First-principles data

CaCu$_{3}$Ga$_{4}$ (P4/mmm, no. 123)
functional: r2SCAN
Bader partial charge averaged over Ca sites: 1.41 e
Bader partial charge averaged over Cu sites: -0.58 e
Bader partial charge averaged over Ga sites: 0.09 e